Q: What does r2SCAN meta-GGA give for sodium cerium bismuth sulfide (Na4Ce3BiS8) (R-3m, rhombohedral)?
A: The ΔH_f is -1.79 eV/atom.